Computed values

Compound, Space group, System, Functional, Remark, Result
C6H8CdN10O2, Fdd2, -, r²SCAN+rVV10, -, maximum phonon wavenumber 3157 cm^-1; highest long-wavelength LO phonon frequency ω_LO 3157 cm^-1; mean phonon frequency 993 cm^-1; θ_D (from mean phonon frequency) 1905 K; widest gap in the phonon density of states 1313 cm^-1; zero-point energy (ZPE) 184.7 meV/atom
tribasic barium phosphate (Ba3(PO4)2), "R-3m, No. 166", "Sr substitutional on Ba, lattice site 3a (0 0 0), growth environment most favourable for its incorporation", r²SCAN with HSE06 band edges, further charges may be stable, formation energy ΔE_f with the Fermi level at the center of the bandgap 0.03 eV
LiMo2N3, "P63/mmc, No. 194", -, DFT (r2SCAN), -, shear modulus G 115 GPa; Young modulus 295 GPa
Bi3ScS6, "P21/m, No. 11", positive charge carriers (holes), r²SCAN+SOC, "The undoped crystal's own electrons and holes change the coefficient by 10 μV/K or more up to 10¹⁹ per cm³ at 900 K, and the second set's often at heavier doping and lower temperature too. Those values hang on the gap, and on giving electrons and holes the same relaxation time. r2SCAN usually makes a gap too narrow. HSE06 gives these bands a gap of 1.07 eV", highest power factor normalised by the relaxation time at 300 K 4.1 ×10¹⁰ W/(m K² s); highest power factor normalised by the relaxation time at 600 K 8.2 ×10¹⁰ W/(m K² s); highest power factor normalised by the relaxation time at 900 K 13 ×10¹⁰ W/(m K² s)
SmPS4, "I41/acd, No. 142", -, DFT (r2SCAN), -, shear modulus G 23.1 GPa; Young modulus 58.6 GPa; Poisson's ratio σ 0.27; density 3.61 g/cm^3; bulk modulus B 41.9 GPa; universal elastic anisotropy index 0.17
RbTl2MoF6, P21/c, -, r²SCAN+U, -, magnetic moment 0.30 μ_B/atom
Pt5Sb2, "Cmcm, No. 63", -, DFT (r2SCAN), -, occupation n_5d per Pt atom 9.0; centroid of the occupied Pt 5d PDOS (E_F = 0) -3.46 eV; occupation n_5s per Sb atom 1.7; centroid of the occupied Sb 5s PDOS (E_F = 0) -10.23 eV; occupation n_5p per Sb atom 3.1; centroid of the occupied Sb 5p PDOS (E_F = 0) -4.79 eV
Ga3AlPAs3, "P3m1, No. 156", -, hybrid DFT (HSE06), -, theoretical bandgap energy 1.63 eV